First-principles data

[DFT (r2SCAN)] CrFe3Se4 in P-43m (remark: doubtful): atomic volume = 23.1 Å^3/atom
[DFT (r2SCAN)] strontium iridium germanide (Sr3Ir2Ge2) in Pbcm: maximum ρλ over the transport axes = 71.2 ×10⁻¹⁶ Ω m²